Computed values

TaCoCu$_4$ in F$\bar{4}$3m / PBEsol / unit cell volume: 289.2 Å³ / number of atoms in the cell: 24
Cd$_4$ZnTe$_5$ in R3m / r²SCAN / unit cell volume (hexagonal axes): 1015 Å³ / number of formula units Z: 3
SiGe in Ama2 / GFN1-xTB (tight binding) / unit cell volume: 369.6 Å³ / number of formula units Z: 8
Nb$_6$SiB in Amm2 / r²SCAN / unit cell volume (16 atoms): 257.8 Å³
AlB$_3$N$_2$As$_2$ in Imm2 / r2SCAN+D3(BJ) / volume of the conventional unit cell (Z = 2): 240.2 Å³ / volume per atom: 15.01 Å³
BaLiSn in P63/mmc / HSE06 / conventional cell volume (6 atoms): 197.8 Å³
RaLaZnAmO$_5$ in Fmmm / r²SCAN / unit cell volume: 1102 Å³ / number of formula units Z: 8 / volume per atom: 15.30 Å³
La2PtSe in R-3m / rev-vdW-DF2 / cell volume V (hexagonal axes, Z = 3): 344.8 Å³ / volume per atom: 28.73 Å³
Sr$_2$NiReO$_6$ in I4/m / r²SCAN / conventional cell volume (20 atoms): 242.2 Å³ / volume per atom: 12.11 Å³
Hf$_6$InGaN in F$\bar{4}$3m / SCAN / cell volume V (36 atoms): 663.6 Å³ / volume per atom: 18.43 Å³
Ba$_3$Er$_2$P$_4$S$_{16}$ in Pbcn / B3LYP / unit cell volume: 2695 Å³ / number of formula units Z: 4 / volume per atom: 26.95 Å³
LaSc$_2$Si$_4$ in Immm / SG4 / unit cell volume (Z = 2): 266.2 Å³ / volume per atom: 19.01 Å³
HgTe in F-43m / r²SCAN / conventional cell volume: 284.5 Å³ / number of formula units Z: 4 / volume per atom: 35.56 Å³
HgInGaTe4 in I-4 / SCAN / cell volume (14 atoms): 467.3 Å³
In6AlAs6Sb in R3m / PET-MAD-S 1.6 (machine-learned potential) / unit cell volume (hexagonal axes, Z = 3): 1194 Å³ / volume per atom: 28.44 Å³
NbC in P$\bar{6}$m2 / PBEsol / unit-cell volume: 22.68 Å³ / number of atoms in the cell: 2
CdAgZn in P-6m2 / HSE06 / volume of the unit cell (Z = 1): 53.88 Å³
PbFCl-type NdSF / PBEsol / unit cell volume: 103.0 Å³ / number of formula units Z: 2
HgPbSn2S3Se in Pm / r²SCAN / unit cell volume: 208.0 Å³ / number of formula units Z: 1
RbNiSe$_2$ in I$\bar{4}$m2 / LDA / volume of the unit cell: 187.6 Å³ / number of atoms in the cell: 8 / volume per atom: 23.45 Å³
ordered In$_{0.5}$Ga$_{0.5}$S in R3m / r2SCAN+D3(BJ) / cell volume (hexagonal axes): 284.8 Å³ / number of atoms in the cell: 12 / volume per atom: 23.73 Å³
Fe$_2$CoNi in P4/mmm / MACE-MPA-0 (machine-learned potential) / cell volume (Z = 1): 46.14 Å³ / volume per atom: 11.54 Å³
W$_2$S$_2$SeTe in Cm / HSE06+D3 / cell volume V (24 atoms): 484.8 Å³
NbW$_2$ in P$\bar{3}$m1 / PET-MAD-S 1.6 (machine-learned potential) / volume of the unit cell (3 atoms): 49.86 Å³
zinc-blende GaN in F-43m / r²SCAN / unit cell volume: 91.00 Å³ / number of formula units Z: 4
TiRhBi$_3$ in Cmmm / r2SCAN+rVV10 / cell volume (Z = 4): 505.2 Å³
La$_2$Pt$_5$Si$_2$ in P4/mmm / optB86b-vdW+U / volume of the conventional unit cell: 167.4 Å³ / number of atoms in the cell: 9
K$_3$TlAt$_4$ in P6$_3$/mmc / r2SCAN+rVV10 / cell volume (Z = 2): 915.8 Å³
K$_2$S$_3$ in Cmc2$_1$ / r²SCAN / volume of the conventional unit cell: 545.6 Å³ / number of atoms in the cell: 20
NbV$_3$O$_8$ in Cmmm / PBE / cell volume (24 atoms): 252.7 Å³
Na2Ag2UTe4 in C2/m / r2SCAN+rVV10 / unit cell volume: 513.0 Å³ / number of atoms in the cell: 18 / volume per atom: 28.50 Å³
MnCo$_5$Ga$_6$ in Immm / r²SCAN / cell volume V (24 atoms): 289.2 Å³